Simulation summary

Calculations on the zirconium dialuminide(210) surface (space group No. 227) with r²SCAN yield an E_surf of 1.87 J/m2.

With HSE, we obtain for Sr₃O₂(PO₄) (space group No. 36) a calculated minimum direct band gap of 2.52 eV.

With r²SCAN, we obtain for BaSn(BO3)2 (space group R-3) (at 600 K) a median speed of heat-carrying phonons along the highest-κ direction of 2.1 km s⁻¹ and a median lifetime of the phonons responsible for heat conduction along the easiest heat-flow direction of 3.4 ps.

With r²SCAN, we obtain for Y₂Rh₅Zn₂Sb (space group No. 127) an unscreened plasma frequency of 3.31 eV, a √⟨v_F²⟩ of 3.97 ×10⁵ m/s, an electrical resistivity times electron MFP of 19.6 ×10⁻¹⁶ Ω m², a smallest principal plasma frequency of 2.39 eV, an ω_p,max of 4.62 eV and a product of resistivity and electron mean free path along the most favourable axis of 11.2 ×10⁻¹⁶ Ω m².

With r²SCAN, we obtain for La₆C₂O₃N (space group No. 12) an elastic stiffness constant C44 of 64.1 GPa, an elastic stiffness constant C55 of 64.0 GPa, an elastic stiffness constant C66 of 66.0 GPa, an elastic stiffness constant C15 of -4.2 GPa, an elastic stiffness constant C25 of 4.0 GPa and an elastic stiffness constant C35 of 0.2 GPa.

With r2SCAN with HSE06 band edges, we obtain for an YIr₂/AlN(000-1) Schottky junction (remark: this method failed its lab check) a Schottky barrier height for electrons of 1.99 eV and a Schottky barrier height for holes of 3.61 eV.

Calculations on CaPd₅Si₂ (space group No. 71) with r²SCAN yield a volume per atom of 16.6 Å3/atom.

Calculations on Ca₅In₂Sn (space group No. 140) with r²SCAN yield a calculated E_g of 0.00 eV.

With r2SCAN+D3(BJ), we obtain for HfVSe₃Te (space group No. 156) (in the HfSnSe₃Te lattice) a calculated E_g of 0.00 eV.

Calculations on LiAcO(TeO₃) (space group No. 11) with HSE yield a calculated minimum direct band gap of 4.12 eV, a calculated band gap including spin-orbit coupling of 4.04 eV and a calculated lowest direct energy gap with spin–orbit effects of 4.10 eV.

With r²SCAN, we obtain for Cu₅NiGa₂S₈ (space group No. 44) a magnetic moment per atom of 0.00 μ_B/atom.

Calculations on PdGeSeS2 (space group C2/m) (at 300 K) with r2SCAN+rVV10 yield a median mean free path Λ of thermal energy carriers of 54 nm, a median group speed of heat-conducting phonon modes of 2.3 km s⁻¹ and a median lifetime of heat-carrying phonons of 19 ps.

With r²SCAN, we obtain for Mn₆Zn₂CN (space group No. 123) a ratio of absorption cross-section to particle volume for a small sphere suspended in water at wavelengths of 400 to 700 nm of 15 μm²/μm³ and a ratio of absorption cross-section to particle volume for a small sphere suspended in water at wavelengths of 700 to 1350 nm of 6.2 μm²/μm³.

With r²SCAN, we obtain for Ca₂OSe (space group No. 129) a calculated E_g of 2.80 eV.

With GGA-PBEsol, we obtain for La2CuZnN (space group P4/mmm) a bulk modulus B of 88 GPa.

With r2SCAN+rVV10, we obtain for Cu₂SiTe₃ (space group No. 44) a magnetic moment per atom of 0.00 μ_B/atom.

Calculations on B_Si in CaSi(BO₃)₂ (space group No. 148) with r2SCAN with HSE06 band edges (remark: further charges may be stable) yield an emission bandwidth at 300 K for electron capture by a center of charge 0 of 0.75 eV.

With r2SCAN+rVV10, we obtain for IrH2Cl6 (space group C2/c) a formation energy from the elements of -0.63 eV/atom.

With r²SCAN, we obtain for CaPdGaGe2 (space group I-4m2) a formation energy from the elements of -0.55 eV/atom.

Calculations on Y₂MnPdO₆ (space group No. 14) with HSE yield a largest magnitude of the magnetisation integrated over one Mn-centred atomic sphere of 2.85 μ_B and a largest magnitude of the magnetisation integrated over one Pd-centred atomic sphere of 1.22 μ_B.

With r²SCAN, we obtain for Hf₂ZrCoIr₂Al₃ (space group No. 38) an average Bader volume of Hf of 13.3 Å^3, an average Bader volume of Zr of 13.4 Å^3, an average Bader volume of Co of 25.0 Å^3, an average Bader volume of Ir of 28.1 Å^3 and an average Bader volume of Al of 9.1 Å^3.

Calculations on Ba₂FeScO₅ (space group No. 36) with r2SCAN+U yield a convex hull distance ΔE_hull of 93 meV atom⁻¹ and a density of 5.38 g/cc.

Calculations on Ca₂Cu₄Ga₃Ge (space group No. 115) with r²SCAN yield a Cu 3d electron count per atom (filled states) of 9.7, a Cu 3d-band center vs. E_F (occupied states) of -3.42 eV, a Ga 4s electron count per atom (filled states) of 1.4, a Ga 4s-band center vs. E_F (occupied states) of -6.40 eV, a Ga 4p electron count per atom (filled states) of 2.8 and a Ga 4p-band center vs. E_F (occupied states) of -2.63 eV.

With r²SCAN, we obtain for Ti₄FeNi (space group No. 216) a site-projected magnetic moment of Fe of -2.16 μ_B and a site-projected magnetic moment of Ni of 0.10 μ_B.

With r²SCAN, we obtain for dizirconium silicide (space group No. 140) (temperature: 300 K) a size of cubic forces relative to harmonic forces in per cent for classical thermal motion of 11, a four-phonon percentage of the total scattering rate of heat-carrying phonons of 3 and a coherences' conductivity κ_C as a percentage of total lattice thermal conductivity of 0.00.

Calculations on CeEr3S6 (space group P21/m) (at 600 K) with r²SCAN yield a lattice thermal conductivity κ_L of 1.8 W/(m·K), a lattice contribution to thermal conductivity in the isotopically pure limit of 1.8 W/(m·K), a κ_L at 100 nm grain size of 1.4 W/(m·K), a lattice thermal diffusivity (D_lat) of 1.0 mm²/s, a volumetric specific heat at constant volume of 1.75 MJ/(m³ K) and a heat-capacity-weighted phonon–phonon linewidth in per cent of frequency of 3.7.

Calculations on a 2D sheet of CdI2-type silicon(IV) sulfide (layer count 3) with r2SCAN+D3(BJ) yield a calculated E_g^dir of 2.356 eV.

Calculations on the (001) surface of MoCr2C (space group Cmcm) (no spin) with r²SCAN yield a vacuum work function of 4.16 eV.

With PBE0, we obtain for LiV3O8 (space group P21/m) (remark: the highest of several in any direction) a LO phonon frequency at Γ of 1119 cm-1.

Calculations on CsZnVP₆O₁₈ (space group No. 1) with HSE yield a largest magnitude of the magnetisation integrated over one V-centred atomic sphere of 1.57 μ_B.

Calculations on B2 nickel monosilicide with r²SCAN yield an elastic stiffness constant C11 of 210 GPa, an elastic stiffness constant C12 of 196 GPa and an elastic stiffness constant C44 of 63.6 GPa.

With r2SCAN+rVV10, we obtain for MnAt₂ (space group No. 164) an electron effective mass of 2.10 mₑ.